Simulation summary

[r2SCAN+rVV10] Tm2Te5 (Cmcm) (remark: 4f moments left out): magnetic moment per formula unit = 0.00 μB
[optB86b-vdW] Li3Al2 (R-3m): magnetic moment per formula unit = 0.00 μB
[rev-vdW-DF2] USi3 (Pm-3m): magnetic moment per formula unit = 0.00 μB
[PBEsol+U] TaTi3O7 (C222_1) (remark: another spin order may be lower): magnetic moment per formula unit = 1.98 μB
[HSE] CoRbO2 (I-42d): magnetic moment per formula unit = 0.00 μB
[r2SCAN+rVV10] Bi2YO4Br (P4/mmm): magnetic moment per formula unit = 0.00 μB
[r²SCAN] ScCuBaTeS2 (Cmcm): magnetic moment per formula unit = 0.00 μB
[r²SCAN] Tl2MnGeTe4 (I-42m): magnetic moment per formula unit = 0.00 μB
[r2SCAN+rVV10] Al2Sn3N4 (P3m1): magnetic moment per formula unit = 0.00 μB
[r²SCAN] inverse Heusler CoFe2Si (F-43m): magnetic moment per formula unit = 5.22 μB
[HSE] VFeO4 (F-43m): magnetic moment per formula unit = 0.00 μB
[r2SCAN+rVV10] TiSc3O6 (R-3) (remark: the magnetic order is undecided): magnetic moment per formula unit = 1.0 μB